DFT-PBEsol gives NbWSi4 (space group C2/m, #12) a shortest distance between two atoms of 2.624 Å.